| formula | space group | system | method | remark | result |
|---|---|---|---|---|---|
| triclinic K2RhPu3O12 | P1 | - | r2SCAN+U | - | Rh-site μ_spin magnitude (incl. SOC) 0.15 Bohr magnetons; O-site μ_spin magnitude (incl. SOC) 0.10 Bohr magnetons; net μ_spin (SOC) 4.79 μB per formula unit |
| triclinic In4Sn3O12 | P1 | - | r2SCAN | signs depend on the cell's orientation | r52 0.13 pm/V; r12 0.12 pm/V; r62 -0.11 pm/V; r23 -0.11 pm/V; r22 -0.11 pm/V; r63 0.10 pm/V |
| tetragonal Ca2SbBr | P4/mmm | - | SOGGA | - | shear modulus (VRH average) 21.94 GPa; VRH Young's modulus 54.78 GPa; elastic tensor component C11 56.83 GPa; elastic tensor component C12 33.07 GPa; elastic tensor component C13 8.60 GPa; elastic tensor component C33 117.2 GPa |
| triclinic RbH2I3O9 | P1 | Ca dopant on a Rb site, 1a site at x = 0.28, y = 0.63, z = 0.3, in equilibrium with the competing phases the host would decompose into | r2SCAN with HSE06 band edges | - | ΔHf (EF = E_VBM + Eg/2) 2.14 eV |
| monoclinic Ba2Bi2O5 | P21/c | Sn dopant on a Bi site, under the most favorable growth conditions for the defect | r2SCAN with HSE06 band edges | - | E_f(q = +1, EF = E_VBM) -0.39 eV; E_f(q = 0, EF = E_VBM) 1.83 eV; E_f(q = -1, EF = E_VBM) 3.30 eV |
| orthorhombic KSrBi | Pnma | - | r2SCAN+rVV10 | - | electric field gradient Vzz at K 0.62 ×10²¹ V/m²; potassium electric field gradient (EFG) asymmetry parameter 0.60; abs(CQ) for K 0.907 MHz; highest pure quadrupole resonance frequency of potassium 0.480 MHz; electric field gradient Vzz at Sr 2.03 ×10²¹ V/m²; strontium electric field gradient (EFG) asymmetry parameter 0.39 |
| orthorhombic Lu2Mn3NiGe4 | C222 | - | r2SCAN | doubtful | ΔEf -0.52 eV atom⁻¹ |
| tetragonal Al2SbAs | P-4m2 | - | HSE06 with spin–orbit coupling | - | Seebeck coefficient S (undoped, DOS scattering, 600 K) -734 μV K⁻¹; Seebeck coefficient S (undoped, DOS scattering, 900 K) -526 μV K⁻¹ |
| Nd2Sn2O7 | Fd-3m | - | r2SCAN | - | ⟨ħω_LO⟩ 61 meV |
| amorphous Al2O3 | - | C on O's site | HSE06 | this method missed its lab check; a learned potential made the glass; often inside a band | standard deviation of the vertical +1 → 0 trap level above the valence band edge, taken over sites 0.28 eV; standard deviation of the vertical 0 → +1 trap level above the valence band edge, taken over sites 0.55 eV; standard deviation of the vertical -1 → -2 trap level above the valence band edge, taken over sites 0.28 eV |
| orthorhombic Sc2Ni3Ge5 (010) | Cmc21 | non-spin-polarized | r2SCAN | - | work function 4.29 eV |
| Ba5V5O14 | P1 | - | r2SCAN+U | - | D(EF) 0.043 per eV per atom |
| cubic Y6In2N | Fm-3m | - | r2SCAN | - | imaginary part of the interband dielectric function at 0.5 eV 51; imaginary part of the interband dielectric function at 0.75 eV 49; imaginary part of the interband dielectric function at 1 eV 8.2; imaginary part of the interband dielectric function at 1.25 eV 21; imaginary part of the interband dielectric function at 1.5 eV 29; imaginary part of the interband dielectric function at 2 eV 16 |
| hexagonal CaNiAl9 | P63/mmc | - | r2SCAN | - | intensity reflection coefficient at 450 nm 75 %; intensity reflection coefficient at 550 nm 69 %; intensity reflection coefficient at 633 nm 69 %; intensity reflection coefficient at 650 nm 69 % |
| rhombohedral Na3NiCo3O8 | R-3m | - | r2SCAN+U | - | shear modulus 87.6 GPa; Young's modulus E 217 GPa; ν 0.24; density 4.87 g/cm³; bulk modulus (K) 130 GPa; AU 1.2 |
| monoclinic Sr2AgAu3 | Cm | - | r2SCAN | - | imaginary part of the interband dielectric function at 3 eV 6.5; imaginary part of the interband dielectric function at 5 eV 5.0 |
| orthorhombic copper(II) tantalate | Imm2 | - | r2SCAN | - | Cu-site μ_spin magnitude (incl. SOC) 0.66 Bohr magnetons |
| cubic double perovskite Sr2CrNbO6 | - | - | r2SCAN+U | - | effective mass of electrons 0.69 m_e |
| cubic Ti7Mn4Co4Ga | P-43m | - | r2SCAN | - | density 7.05 g/cm³; decomposition energy ΔEd (compound minus competing phases) 77 meV/atom; cohesive energy Ec 4.47 eV atom⁻¹; density of states at the Fermi level 0.30 per eV per atom |
| orthorhombic Er4Ni13C4 | Cmmm | - | r2SCAN | - | intensity reflection coefficient at 450 nm 49 %; intensity reflection coefficient at 550 nm 52 %; intensity reflection coefficient at 633 nm 54 %; intensity reflection coefficient at 650 nm 54 % |
| CaZn(AsO4)F | C2/c | - | r2SCAN | - | electron effective mass at 13° from [101] 0.46 m_e; effective electron mass m*e (⊥ to that direction) 0.42 m_e |
| rhombohedral Ag2Cd3P10 | R3m | - | r2SCAN | - | convex hull distance ΔE_hull 0.0 meV/atom; cohesive energy Ec 3.01 eV atom⁻¹; density 4.60 g/cm³ |
| Nb3VC2As2 | P3m1 | - | r2SCAN | - | ρλ along the worst axis 13.7 ×10⁻¹⁶ Ω m² |
| monoclinic BaMo2(P2O7)2 | C2/c | at T = 600 K | r2SCAN+U | - | intragranular κ_lat along the a axis (grain size 100 nm) 1.2 W m-1 K-1; κL along b in a single 100 nm grain 0.81 W m-1 K-1; κL ∥ c (within one 100 nm grain) 1.1 W m-1 K-1 |